formula, symmetry, functional, result
RbBrF, No. 139, HSE06, unit cell volume (Z = 4) 331.3 Å³
Ba2Pd, No. 139, r²SCAN-L, unit-cell volume 242.0 Å³; number of atoms in the cell 6
LaAcI2, No. 164, r²SCAN+rVV10, cell volume V 139.3 Å³; number of formula units Z 1
Li4YNbO6, No. 5, PBE, unit cell volume 252.6 Å³; number of formula units Z 2
AgAlSeS, No. 24, rSCAN, unit cell volume 364.5 Å³; number of atoms in the cell 16; volume per atom 22.78 Å³
ScSe2, No. 12, PET-OMat-S (machine-learned potential), volume of the conventional unit cell 298.4 Å³; number of formula units Z 4; volume per atom 24.87 Å³
Zr2Nb2Rh, No. 139, r2SCAN, cell volume (Z = 2) 186.7 Å³
BaSrMgIn, F-43m, r2SCAN, cell volume 595.2 Å³; number of formula units Z 4; volume per atom 37.20 Å³
RhPt2Al4, No. 166, PBEsol, "unit cell volume (hexagonal axes, 21 atoms) 315.1 Å³"
TlVBr6, No. 216, r2SCAN, volume of the conventional unit cell 1064 Å³; number of atoms in the cell 32
ZrTaFe2, No. 123, PBEsol, unit cell volume (4 atoms) 58.30 Å³
NaV2O5, Pmmn, RPBE, cell volume V 222.1 Å³; number of atoms in the cell 16
Hf2Ta3, No. 12, r2SCAN, volume of the conventional unit cell 195.8 Å³; number of formula units Z 2
Ba7O6, No. 164, r²SCAN+rVV10, volume of the conventional unit cell 305.0 Å³; number of atoms in the cell 13
Li4Ga4S3Se5, No. 156, PBE+D3(BJ), unit cell volume 328.0 Å³; number of formula units Z 1; volume per atom 20.50 Å³
PdNiInSn, No. 99, PBEsol, unit-cell volume (4 atoms) 69.01 Å³